Q: What does G0W0 with the Bethe-Salpeter equation (from r²SCAN) give for lithium beryllium phosphate (LiBePO4) (No. 82)?
A: The lowest G₀W₀-BSE excitation energy at Q = 0 is 9.49 eV and the computed binding energy of the exciton associated with the optical gap is 1.49 eV.

Q: What does G0W0 with the Bethe-Salpeter equation (from r²SCAN) give for scheelite-type BiF4Li?
A: The lowest G₀W₀-BSE excitation energy at Q = 0 is 6.78 eV and the computed binding energy of the exciton associated with the optical gap is 1.38 eV.

Q: What does G0W0 with the Bethe-Salpeter equation (from r²SCAN) give for zirconium silicate (ZrSiO4) (No. 141)?
A: The lowest G₀W₀-BSE excitation energy at Q = 0 is 6.53 eV and the computed binding energy of the exciton associated with the optical gap is 1.06 eV.

Q: What does G0W0 with the Bethe-Salpeter equation (from r²SCAN) give for CsH2P (No. 4)?
A: The lowest G₀W₀-BSE excitation energy at Q = 0 is 3.52 eV and the computed binding energy of the exciton associated with the optical gap is 0.68 eV.